Calculated properties

Calculations on α-Zn2V2O7 (space group C2/c) with r2SCAN yield a vibrational contribution to the free energy at 50 K of 71 meV per atom, a vibrational contribution to the free energy at 100 K of 69 meV per atom, a vibrational contribution to the free energy at 200 K of 58 meV per atom, a vibrational contribution to the free energy at 298 K of 41 meV per atom, a vibrational contribution to the free energy at 600 K of -49 meV per atom and a vibrational contribution to the free energy at 1000 K of -223 meV per atom.
Calculations on antimony selenoiodide (SbSeI) (space group #11) with r2SCAN+rVV10 yield an electron effective mass along the b axis of 0.17 m0, an effective electron mass at 20° to the [101̄] direction of 0.23 m0 and an electron effective mass at 22° from the normal to the ab plane of 1.1 m0.
Calculations on InP(110) covered by Hf with r2SCAN with HSE06 band edges (remark: this method failed a lab check: a barrier's change between two contacts on one III–V crystal; this method failed a lab check: a barrier's change between two nitrides or other such compounds on Si or Ge) yield a Schottky barrier height for electrons of 0.32 eV and a Schottky barrier height for holes of 1.02 eV.
Calculations on Ga₂Ca₂O₂Se₃ (space group #164) with r2SCAN+rVV10 yield a C11 of 112 GPa, a C12 of 31.2 GPa, a C13 of 17.5 GPa, a C33 of 52.9 GPa, a C44 of 14.7 GPa and a C14 of -2.1 GPa.
With r2SCAN+U, we obtain for Ba2ZnUO6 (space group Fm-3m) an incompressibility of 123 GPa.
Calculations on the 99Ru Mössbauer spectrum of Ru₇Sc₄Ge₆ (space group #229) with r2SCAN yield an average Mössbauer isomer shift (IS) referenced to ruthenium metal of -0.29 mm/s.
Calculations on Co₃Fe₅ (space group #229) with r2SCAN (remark: metallic, and in good metals electrons carry most of the heat) yield a Pugh ratio (K/G) of 1.68, a compressional wave velocity of 6.67 km/s, a transverse acoustic velocity of 3.84 km/s, a mean acoustic wave velocity of 4.26 km/s, a Debye temp. of 564 K and an amorphous limit of the lattice thermal conductivity of 1.6 W m-1 K-1.
With PET-MAD-S 1.6 (machine-learned potential), we obtain for PdNiSr₄Ra₂O₁₀ (space group #12) a mean atomic volume of 15.1 Å^3/atom.
With PBEsol, we obtain for Ge_Pt in L12 Pt₃Cr (space group #221) (16.7% Ge) a length of lattice vector a of 3.873 angstrom, an average bond length at the dopant site (12 nearest neighbors) of 2.738 angstrom and a ΔV_atom/V_atom of 0.845 %.
With r2SCAN, we obtain for a (001) slab of MoSi2-type PdZr₂ (space group #139) (top layer a half-occupied layer of Pd, then Zr) an E_vac − EF of 4.27 eV.
With r2SCAN, we obtain for a (001) slab of Ta₂TiON₄ (space group #63) a surface energy of 1.11 J m⁻².
With r2SCAN, we obtain for scandium vanadate (ScVO₄) (space group #63) (at 600 K) a lattice thermal conductivity along the a axis within a single 100 nm grain of 4.9 W m-1 K-1, a b-axis κph within one 100 nm crystallite of 2.9 W m-1 K-1 and a phonon thermal conductivity in the c direction inside one 100 nm grain of 4.4 W m-1 K-1.
Calculations on PtRh₅Zr₆ (space group #71) with r2SCAN yield a calculated band gap of 0.00 eV.
Calculations on Au₃Pd₂Mg₂ (space group #12) with r2SCAN yield a Pd 4d orbital occupancy per atom of 9.6, a barycentre of the filled part of the Pd 4d band referenced to the Fermi energy of -2.51 eV, an Au 5d orbital occupancy per atom of 9.8 and a barycentre of the filled part of the Au 5d band referenced to the Fermi energy of -4.65 eV.
With r2SCAN+rVV10, we obtain for SrLi₂I₄ (space group #12) an I 5p orbital occupancy per atom of 5.7 and a centre of gravity of the occupied I 5p states with respect to the top of the valence band of -1.19 eV.
Calculations on In₅RuHf (space group #123) with r2SCAN yield a ρλ along the worst axis of 19.5 ×10⁻¹⁶ Ω m².